compound, space group, functional, result
Li₂MgPuS₄, "P2/m, #10", r²SCAN shifted to the HSE06 gap, refractive index at 589 nm (at 44° from c) 2.56; refractive index at 589 nm (along b) 2.79; refractive index at 589 nm (at 25° from a) 2.99
Sr2GaSn3, Pmm2, r2SCAN, resistivity times mean free path along worst axis 30.1 ×10⁻¹⁶ Ω m²
Co₅Ni₅Pt₂, "C2/m, #12", r2SCAN, volume 11.6 Å³/atom
CdHg₅Se₂Te₄, "C2, #5", Stillinger-Weber (force field), shear modulus (Hill average) 16.67 GPa; Young's modulus (Hill average) 44.55 GPa; highest zone-centre vibration of the computed cell 220.4 cm⁻¹; energy of mixing from Hg3SeTe2 and Cd3SeTe2 in the I-4m2 structure -4.447 meV/atom; Poisson's ratio (Hill average) 0.336; longitudinal speed of sound in a polycrystal 2.947 km/s